r2SCAN+SOC run on dicobalt boride (Co2B) (space group Pnma, No. 62) finished: spin magnetization = 0.97 T [experimental value: Co2B (I4/mcm): saturation moment per atom 0.507 μB (printed per 3d atom)]
HSE run on Zn2MnTaO6 (space group P1) finished: largest absolute integrated magnetization in any Mn atomic sphere = 3.32 μB
HSE06+SOC run on MoLu2O6 (space group C2/c, No. 15), holes finished: thermoelectric power at 600 K and a carrier density of 1e+18 cm⁻³ = 685 μV K⁻¹, thermoelectric power at 600 K and a carrier density of 1e+19 cm⁻³ = 486 μV K⁻¹, thermoelectric power at 600 K and a carrier density of 1e+20 cm⁻³ = 286 μV K⁻¹, thermoelectric power at 600 K and a carrier density of 1e+21 cm⁻³ = 74 μV K⁻¹
r2SCAN+rVV10 run on C8H12Cl2N4Zn (space group P-1, No. 2) finished: electron effective mass mn* (density of states) = 4.2 m₀, effective density of states in the conduction band at 300 K = 2.2e+20 per cm³, energy distance from the lowest conduction band to the next = 0.25 eV, hole effective mass = 6.9 m₀, density-of-states mass md* for holes = 8.1 m₀, valence band effective density of states Nv at 300 K = 5.8e+20 per cm³
r2SCAN+SOC run on ZrPtBa2O6 (space group Fm-3m, No. 225) finished: ratio of electrical conductivity to relaxation time at 900 K without doping = 0.00030 ×10¹⁸ per Ω m s
r²SCAN run on MoTi2Si6 (space group C222, No. 21) finished: enthalpy of formation = -0.5 eV/atom
GGA-PBEsol run on Sc3AlO6 (space group Cmc21), temperature: 300 finished: phonon thermal conductivity κph in the best heat-conducting direction at 300 K (Boltzmann transport, PBEsol functional) = 5.72 W/(m K), PBEsol-BTE mean phonon thermal conductivity at 300 K neglecting phonon-isotope scattering = 4.60 W/(m K), τ_4ph⁻¹/τ_tot⁻¹ of heat-carrying modes (300 K, BTE, PBEsol) = 8.4 %, Λ50 (PBEsol phonon BTE, 300 K) = 18.6 nm, phonon thermal conductivity in the a direction at 300 K from the BTE with PBEsol force constants = 4.64 W/(m K), lattice thermal conductivity along the b axis at 300 K from the Boltzmann transport equation with PBEsol = 3.44 W/(m K)
r2SCAN+rVV10 run on C16H14BaO8 (space group C2/c, No. 15) finished: EFG tensor eigenvalue Vzz for Ba = 5.89 ×10²¹ V/m², Ba-site field-gradient asymmetry parameter = 0.75, magnitude of the Ba quadrupole coupling constant = 33.6 MHz, highest-frequency Ba NQR line = 18.3 MHz